DFT results

According to r2SCAN meta-GGA, CoIr3Ni in Cm has a cell volume (10 atoms) of 129.3 Å³. According to r2SCAN meta-GGA, Co6H in C2/m has a cell volume (14 atoms) of 135.0 Å³. According to r2SCAN meta-GGA, Sr2Hf7C7O2 in I4/mmm has a cell volume (Z = 2) of 484.9 Å³. At the SCAN level, tetragonal barium titanate in P4mm shows a cell volume of 65.04 Å³ and a number of formula units Z of 1.